Calculated properties

compound & space group & functional & hyperbolic spectral bandwidth Δ(ħω) [eV] & interband ε2 averaged over 800–2500 nm \\
\hline
La₃Al₂Ge₄ & C2/m, monoclinic & r2SCAN meta-GGA & 0.00 & 43 \\
V4GaAsN2 & P-6m2 & r2SCAN meta-GGA & 0.00 & 45 \\
Y2Ir4AlSi3 & P-4m2 & r2SCAN meta-GGA & 0.00 & 29 \\
Ni6GeSb & Pmm2 & r2SCAN meta-GGA & 0.00 & 31 \\
Pd₇SnSb₂As₂ & I4/mmm, tetragonal & r2SCAN meta-GGA & 0.28 & 46 \\
Ca2PtZn7 & P-4m2 & r2SCAN meta-GGA & 0.00 & 56 \\
Sr₃PdIn₃Ge₂ & P6̄2m, hexagonal & r2SCAN meta-GGA & 0.00 & 23 \\
Ca2In5Bi & Pbam & r2SCAN meta-GGA & 0.00 & 57 \\
ordered Sr₀.₅Ca₀.₅Pd & P4/mmm, tetragonal & r2SCAN meta-GGA & 0.00 & 35 \\
AgAl2 & P4/nmm & r2SCAN meta-GGA & 0.00 & 56 \\
Sc₂Zn₂Ga & P4/mbm, tetragonal & r2SCAN meta-GGA & 0.00 & 28 \\
La₂Pt₄In₃ & Cmce, orthorhombic & r2SCAN meta-GGA & 0.00 & 43 \\
Sc₅Pd₆In & Immm, orthorhombic & r2SCAN meta-GGA & 0.00 & 33 \\
Zn2InGa5 & Immm & r2SCAN meta-GGA & 0.00 & 104 \\
BaAuZn₁₁ & C2/m, monoclinic & r2SCAN meta-GGA & 0.00 & 57 \\
La₂Mg₃Cu₂Al & Cm, monoclinic & r2SCAN meta-GGA & 0.00 & 39 \\